Calculated properties

1. SrLuAgSe$_{3}$ (Cmcm): r²SCAN+D3(BJ)-ATM calculated minimum direct energy gap 1.990 eV
2. Li$_{2}$CaHfF$_{8}$ (I$\bar{4}$): HSE06 calculated largest spacing between adjacent energy levels near the Fermi level 9.459 eV, calculated ε(lowest unoccupied) − ε(highest occupied) 9.459 eV
3. YZnPO (R$\bar{3}$m), O$_{P}$: DD-RSH-CAM (remark: further charges may be stable) (+1/-1) charge transition level above the VBM 0.36 eV, (+1/-1) charge transition level below the CBM 1.93 eV, (-1/-2) charge transition level above the VBM 2.03 eV, (-1/-2) charge transition level below the CBM 0.25 eV, (-2/-3) charge transition level above the VBM 2.07 eV, (-2/-3) charge transition level below the CBM 0.21 eV
4. ScCu5Au4 (C2/m): SevenNet-0 (machine-learned potential) (remark: without LO-TO splitting) highest phonon wavenumber at q = 0 (without LO–TO splitting) 203 cm⁻¹
5. Na$_{3}$Cr$_{2}$SbTe$_{6}$ (C2/m): r²SCAN+rVV10 centre of gravity of the occupied Te 5s states with respect to the top of the valence band -11.19 eV, Te 5p PDOS per atom integrated over occupied states 4.7, centre of gravity of the occupied Te 5p states with respect to the top of the valence band -2.68 eV
6. Ru$_{2}$ZnAl$_{3}$ (P4/mmm): r2SCAN interband contribution to ε$_{2}$ at 0.5 eV 21, interband contribution to ε$_{2}$ at 0.75 eV 16, interband contribution to ε$_{2}$ at 1 eV 17, interband contribution to ε$_{2}$ at 1.25 eV 20, interband contribution to ε$_{2}$ at 1.5 eV 17, interband contribution to ε$_{2}$ at 2 eV 20
7. Ta$_{2}$MoIr (Fm$\bar{3}$m): r2SCAN D$_{calc}$ 16.60 g/cm3, energy relative to the most stable decomposition products 31 meV/atom, cohesive energy 7.61 eV per atom, N(E$_{F}$) 0.69 per eV per atom
8. Sr$_{3}$LaO$_{4}$ (P4/mmm): r²SCAN+rVV10 calculated band-gap energy 0.00 eV
9. Ga8Se3S5 (P1), neutral Ga vacancy (site 2 of 8), 32-atom cell: r²SCAN+D3(BJ) (remark: doubtful: the moment doesn't fit the electron count, so bands are partly filled on this k-mesh) net magnetic moment of the simulation cell (spin only) 0.778 μB, maximum site-projected spin moment 0.202 μB
10. Zr$_{2}$S$_{5}$ (P2$_{1}$/m): r²SCAN+rVV10 mean atomic volume 21.9 Å3/atom
11. HfFeAl (Imma): r2SCAN reflectance at 450 nm 50 %, reflectance at 550 nm 52 %, reflectance at 633 nm 55 %, reflectance at 650 nm 55 %
12. Ge4SiC3 (Pmm2), at 2 GPa: GW (G0W0 from HSE06) calculated band-gap energy 0.44 eV
13. Cs$_{2}$MgVCl$_{6}$ (P$\bar{3}$m1): r²SCAN+U+rVV10 distance to the convex hull 6 meV/atom, D$_{calc}$ 3.38 g/cm3
14. Cu$_{2}$WO$_{4}$ (P$\bar{1}$), F$_{O}$, 2i site, fractional coordinates 0.49, 0.45, 0.66, growth regime where this defect forms most readily: r²SCAN with HSE06 band edges formation energy at the VBM for charge state +1 0.02 eV, formation energy at the VBM for charge state 0 1.42 eV, formation energy at the VBM for charge state -1 3.31 eV
15. IrAl$_{5}$ (I4/mcm): r2SCAN absorption cross section per particle volume (C$_{abs}$/V) for a small sphere immersed in water, 400 to 700 nm 9.1 μm²/μm³, absorption cross section per particle volume (C$_{abs}$/V) for a small sphere immersed in water, 700 to 1350 nm 3.7 μm²/μm³
16. HfVW (Imma): PBEsol+DMFT at 600 K with a fixed double counting, paramagnetic PM-state E$_{gap}$ (DMFT) 0.0 eV, ratio of the DMFT effective mass to the band mass 1.14, DMFT electronic specific heat coefficient per formula unit 11.9 mJ/(mol K²), largest unscreened (instantaneous) local moment along one axis within DMFT 1.86 μB, maximum persistent local magnetic moment along one axis in the paramagnetic state (DMFT) 0.27 μB
17. CrTiO$_{4}$ (P2$_{1}$/c), start: HSE06: spin-polarised G0W0 from HSE06 (with r²SCAN+U's spin-orbit coupling added) E$_{g}$ (HSE06+G0W0+SOC) 1.25 eV, exchange splitting of the conduction band minimum from G0W0 on top of HSE06 including spin-orbit coupling 1.70 eV, E(lowest empty d) − E$_{CBM}$ (G₀W₀/HSE06 + SOC) 0.00 eV
18. FeGa(02$\bar{2}$1) surface (R$\bar{3}$m), top layer Ga, then 2 Ga: r2SCAN vacuum work function 4.60 eV
19. Mn5Ir (Cmmm): r2SCAN (remark: the magnetic order is undecided) net spin moment 0.50 μ_B/atom
20. LiBa$_{3}$BiTe$_{2}$(001) surface (Cmce): r²SCAN+rVV10 surface energy 0.40 J/m2
21. Rh$_{8}$AuB$_{5}$ (C2/m): r2SCAN ρλ along the worst axis 16.0 ×10⁻¹⁶ Ω m²
22. Cr$_{4}$ZnGaC$_{2}$ (P$\bar{6}$m2): r2SCAN minimum Cr–C interatomic distance 2.00 angstrom, minimum Cr–Ga interatomic distance 2.70 angstrom, minimum Cr–Zn interatomic distance 2.74 angstrom
23. Ba2(O2)F2 (P21/c): r2SCAN magnitude of C$_{Q}$(O) 18.1 MHz, highest nuclear quadrupole resonance frequency of oxygen 5.43 MHz, V$_{zz}$(F) -1.83 ×10²¹ V/m², F-site field-gradient asymmetry parameter 0.37
24. Sr(OH)Br (C2/m): r2SCAN distance to the convex hull 0.0 meV/atom, cohesive energy 4.28 eV per atom, D$_{calc}$ 3.69 g/cm3
25. Sr$_{2}$In$_{4}$O$_{7}$N (P1), long dopant–dopant distance: PET-OMat-S+D3(BJ) (machine-learned potential) E$_{int}$ of the pair (< 0 for attraction) 0.076 eV
26. ordered Mg$_{0.2}$Zn$_{0.8}$S (P3m1): r2SCAN incompressibility 74 GPa
27. Hf2CTe (P63/mmc): r2SCAN DOS at the Fermi level 0.18 per eV per atom
28. BaBe2PAs (I4mm): r2SCAN mean atomic volume 19.0 Å3/atom
29. Ti$_{4}$Cu$_{2}$Ga$_{5}$ (P2/m): r2SCAN DOS at the Fermi level 0.60 per eV per atom
30. ordered Cd$_{0.75}$Zn$_{0.25}$Te (Pmm2): HSE06 calculated minimum direct energy gap 1.603 eV
31. Zr$_{3}$NiRhPtAl$_{3}$ (P$\bar{6}$): r2SCAN E$_{f}$ -0.92 eV per atom
32. NdGeBO$_{5}$ (P2$_{1}$/c): r²SCAN shifted to the HSE06 gap RI (long-wavelength limit) 1.79, ion-clamped dielectric constant 3.20, real refractive index (589 nm) 1.81, zero-frequency electronic birefringence Δn(0) 0.020, optical anisotropy Δn (589 nm) 0.021, V-number 60